Compound & Symmetry & Functional & States at Fermi level [per eV per atom] \\
\hline
AgMg8Cd7Te16 & Pm & r2SCAN & 0.29 \\